Computed values

With r²SCAN, we obtain for trigonal Ag₃Al₄Ga₂ [P-3m1] a calculated density of 6.35 g/cm3, an energy above the convex hull of competing phases of 26 meV/atom, a cohesion energy of 3.19 eV per atom and a Fermi-level density of states of 0.23 per eV per atom.